- ScTaMoO7 in P31c: DFT (r2SCAN) magnetic moment 0.00 μB/formula unit